Simulation summary

- TaRu₃ (P6̄m2, #187): r²SCAN direction-averaged coefficient of linear thermal expansion (CLTE) at 300 K 6.3 ppm/K, average linear CTE (300–1000 K) 6.7 ppm/K, full-QHA average linear expansion coefficient α at 300 K 6.7 ppm/K, electronic contribution to the CTE 0.1 ppm/K, Gruneisen constant at 300 K 1.94, thermal pressure coefficient at 300 K 5.3 MPa/K
- 3R-AgGaO₂: r²SCAN direction-averaged coefficient of linear thermal expansion (CLTE) at 300 K 8.0 ppm/K, average linear CTE (300–1000 K) 9.4 ppm/K, full-QHA average linear expansion coefficient α at 300 K 8.3 ppm/K, Gruneisen constant at 300 K 1.33, thermal pressure coefficient at 300 K 3.7 MPa/K, zero-point lattice expansion ΔV/V 0.73 % of volume
- SC16 GaAs (Pa3̄, #205): r²SCAN direction-averaged coefficient of linear thermal expansion (CLTE) at 300 K 8.7 ppm/K, average linear CTE (300–1000 K) 9.2 ppm/K, full-QHA average linear expansion coefficient α at 300 K 9.0 ppm/K, Gruneisen constant at 300 K 0.96, thermal pressure coefficient at 300 K 1.8 MPa/K, zero-point lattice expansion ΔV/V 0.40 % of volume [experiment: GaAs (F-43m): linear thermal expansion coefficient = 5.7 10⁻⁶/K (rounded guide value), Grüneisen parameter = 0.75 (high-temperature value, thermal expansion)]
- Pd4Se (P-421c): r²SCAN direction-averaged coefficient of linear thermal expansion (CLTE) at 300 K 14.6 ppm/K, average linear CTE (300–1000 K) 15.1 ppm/K, full-QHA average linear expansion coefficient α at 300 K 16.3 ppm/K, electronic contribution to the CTE 0.1 ppm/K, Gruneisen constant at 300 K 2.49, thermal pressure coefficient at 300 K 6.3 MPa/K
- CaCrP2O7 (P-1): r2SCAN+U direction-averaged coefficient of linear thermal expansion (CLTE) at 300 K 9.7 ppm/K, average linear CTE (300–1000 K) 10.9 ppm/K, full-QHA average linear expansion coefficient α at 300 K 10.5 ppm/K, Gruneisen constant at 300 K 0.85, thermal pressure coefficient at 300 K 1.9 MPa/K, zero-point lattice expansion ΔV/V 0.76 % of volume
- MgV₂O₄ (I4₁/a, #88): r2SCAN+U direction-averaged coefficient of linear thermal expansion (CLTE) at 300 K 5.2 ppm/K, average linear CTE (300–1000 K) 6.8 ppm/K, full-QHA average linear expansion coefficient α at 300 K 5.3 ppm/K, Gruneisen constant at 300 K 0.94, thermal pressure coefficient at 300 K 2.7 MPa/K, zero-point lattice expansion ΔV/V 0.77 % of volume
- MnCr₂S₄ (C2/m, #12): r²SCAN direction-averaged coefficient of linear thermal expansion (CLTE) at 300 K 11.0 ppm/K, average linear CTE (300–1000 K) 11.8 ppm/K, full-QHA average linear expansion coefficient α at 300 K 11.4 ppm/K, Gruneisen constant at 300 K 1.07, thermal pressure coefficient at 300 K 2.3 MPa/K, zero-point lattice expansion ΔV/V 0.59 % of volume
- cubic Laves phase LaIr₂: r²SCAN direction-averaged coefficient of linear thermal expansion (CLTE) at 300 K 8.6 ppm/K, average linear CTE (300–1000 K) 8.8 ppm/K, full-QHA average linear expansion coefficient α at 300 K 9.1 ppm/K, electronic contribution to the CTE 0.1 ppm/K, Gruneisen constant at 300 K 2.20, thermal pressure coefficient at 300 K 4.7 MPa/K